formula	space group	theory	result
orthorhombic Sr2MgBiSb	Cmc2_1, No. 36	r²SCAN+rVV10	rms displacement along one axis at 298 K (Sr) 0.130 Å; rms displacement along one axis at 298 K (Mg) 0.121 Å; rms displacement along one axis at 298 K (Bi) 0.128 Å; rms displacement along one axis at 298 K (Sb) 0.103 Å
orthorhombic ZnSiN2	-	r2SCAN	rms displacement along one axis at 298 K (Zn) 0.066 Å; rms displacement along one axis at 298 K (Si) 0.051 Å; rms displacement along one axis at 298 K (N) 0.059 Å
BaTb2ZnO5	Pnma	r2SCAN	rms displacement along one axis at 298 K (Ba) 0.088 Å; rms displacement along one axis at 298 K (Tb) 0.062 Å; rms displacement along one axis at 298 K (Zn) 0.073 Å; rms displacement along one axis at 298 K (O) 0.085 Å
triclinic CuFe2(AsO4)2(OH)2	P-1, No. 2	r²SCAN+U	rms displacement along one axis at 298 K (Cu) 0.087 Å; rms displacement along one axis at 298 K (Fe) 0.076 Å; rms displacement along one axis at 298 K (H) 0.163 Å; rms displacement along one axis at 298 K (As) 0.072 Å; rms displacement along one axis at 298 K (O) 0.097 Å
monoclinic FeB4O7	P2_1/m, No. 11	r²SCAN+U	rms displacement along one axis at 298 K (Fe) 0.068 Å; rms displacement along one axis at 298 K (B) 0.059 Å; rms displacement along one axis at 298 K (O) 0.061 Å
monoclinic ScOF	P2_1/c, No. 14	r2SCAN	rms displacement along one axis at 298 K (Sc) 0.076 Å; rms displacement along one axis at 298 K (O) 0.090 Å; rms displacement along one axis at 298 K (F) 0.099 Å
2H-CuInO2	-	r2SCAN	rms displacement along one axis at 298 K (Cu) 0.114 Å; rms displacement along one axis at 298 K (In) 0.079 Å; rms displacement along one axis at 298 K (O) 0.084 Å
PtIn6Si2O9	Fm-3m	r2SCAN	rms displacement along one axis at 298 K (Pt) 0.062 Å; rms displacement along one axis at 298 K (In) 0.078 Å; rms displacement along one axis at 298 K (Si) 0.063 Å; rms displacement along one axis at 298 K (O) 0.083 Å
KC3O5N4H	P-1	r2SCAN	rms displacement along one axis at 298 K (K) 0.169 Å; rms displacement along one axis at 298 K (C) 0.168 Å; rms displacement along one axis at 298 K (O) 0.192 Å; rms displacement along one axis at 298 K (N) 0.176 Å; rms displacement along one axis at 298 K (H) 0.268 Å
tetragonal Rb3ZnH5	I4/mcm, No. 140	r2SCAN	rms displacement along one axis at 298 K (Rb) 0.171 Å; rms displacement along one axis at 298 K (Zn) 0.142 Å; rms displacement along one axis at 298 K (H) 0.225 Å
Rb2NaAl3F12	P21/m	r2SCAN	rms displacement along one axis at 298 K (Rb) 0.149 Å; rms displacement along one axis at 298 K (Na) 0.112 Å; rms displacement along one axis at 298 K (Al) 0.082 Å; rms displacement along one axis at 298 K (F) 0.119 Å
monoclinic Ga2Al2GeO8	C2/m, No. 12	r2SCAN	rms displacement along one axis at 298 K (Ga) 0.059 Å; rms displacement along one axis at 298 K (Al) 0.059 Å; rms displacement along one axis at 298 K (Ge) 0.055 Å; rms displacement along one axis at 298 K (O) 0.068 Å